Simulation summary

1. Sn1 Ti3 (No. 221): PBEsol volume of the conventional unit cell (Z = 1) 69.55 Å³